Calculated properties

Q: What does DFT (r2SCAN) give for AgNNiSr2 in No. 123?
A: The absorption of a small sphere in water (400 to 700 nm) is 27 μm²/μm³ and the absorption of a small sphere in water (700 to 1350 nm) is 7.8 μm²/μm³.